DFT-PBEsol run on LiMg2 (P-3m1) finished: volume of the unit cell = 129.9 Å³, number of formula units Z = 2, volume per atom = 21.65 Å³
DFT (r2SCAN) run on CuB₄As₃S₂ (I4̄m2) finished: volume of the unit cell (20 atoms) = 279.2 Å³, volume per atom = 13.96 Å³
PBEsol0 run on SnPb₆SSe₆ (R3m) finished: volume of the unit cell (hexagonal axes, Z = 3) = 1164 Å³
DFT (r2SCAN) run on Al₂TiMg (P4/mmm) finished: volume of the unit cell = 67.20 Å³, number of formula units Z = 1, volume per atom = 16.80 Å³
DFT (r2SCAN) run on chromium monoarsenide (P6₃/mmc) finished: volume of the unit cell = 66.84 Å³, number of atoms in the cell = 4
MS-B86bl run on tetragonal SrHfO3 (I4/mcm) finished: volume of the unit cell (20 atoms) = 277.4 Å³, volume per atom = 13.87 Å³
hybrid DFT (HSE06) run on NiRh₂W (I4/mmm) finished: volume of the unit cell = 105.7 Å³, number of atoms in the cell = 8
DFT-PBEsol run on moganite (silicon(IV) oxide) (C2/c) finished: volume of the unit cell = 469.1 Å³, number of atoms in the cell = 36
OFR2 run on Ti₂SnO (Cmmm) finished: volume of the unit cell (Z = 2) = 123.8 Å³
rVV10 run on AgH4C2N3S2 (P21/c) finished: volume of the unit cell = 618.0 Å³, number of atoms in the cell = 48
DFT (r2SCAN) run on AlGa₃In₂P₆ (P3m1) finished: volume of the unit cell = 265.1 Å³, number of atoms in the cell = 12, volume per atom = 22.10 Å³
DFT (r2SCAN) run on Al₃MnGe (P1) finished: volume of the unit cell = 231.0 Å³, number of atoms in the cell = 15
DFT (r2SCAN) run on SnPbBi₂O₆ (R3̄) finished: volume of the unit cell (hexagonal axes) = 490.5 Å³, number of formula units Z = 3
MACE-MPA-0 (machine-learned potential) run on Au₂Ni₂La₃ (P1̄) finished: volume of the unit cell = 171.2 Å³, number of atoms in the cell = 7, volume per atom = 24.46 Å³
hybrid DFT (HSE06) run on BiBa₄Sb₃O₁₀ (P1) finished: volume of the unit cell = 335.1 Å³, number of formula units Z = 1
DFT (r2SCAN) run on ZnPd₂Mg (P4/mmm) finished: volume of the unit cell = 59.16 Å³, number of atoms in the cell = 4